DFT results

DFT-r2SCAN gives La2Ni3IrGa4 in P-4m2 an Im ε_inter at ħω = 0.5 eV of 79, an Im ε_inter at ħω = 0.75 eV of 58, an Im ε_inter at ħω = 1 eV of 42, an Im ε_inter at ħω = 1.25 eV of 24, an Im ε_inter at ħω = 1.5 eV of 18 and an Im ε_inter at ħω = 2 eV of 21. r²SCAN+rVV10 gives BaGa in R-3m an Im ε_inter at ħω = 0.5 eV of 34, an Im ε_inter at ħω = 0.75 eV of 23, an Im ε_inter at ħω = 1 eV of 22, an Im ε_inter at ħω = 1.25 eV of 16, an Im ε_inter at ħω = 1.5 eV of 16 and an Im ε_inter at ħω = 2 eV of 16. DFT-r2SCAN predicts that La₃Pd₂In₃ in P6̄2m has an Im ε_inter at ħω = 3 eV of 11 and an Im ε_inter at ħω = 5 eV of 7.0. DFT-r2SCAN gives CaMgGa₂Al₂ in P3̄m1 an Im ε_inter at ħω = 0.5 eV of 49, an Im ε_inter at ħω = 0.75 eV of 17, an Im ε_inter at ħω = 1 eV of 21, an Im ε_inter at ħω = 1.25 eV of 23, an Im ε_inter at ħω = 1.5 eV of 29 and an Im ε_inter at ħω = 2 eV of 26.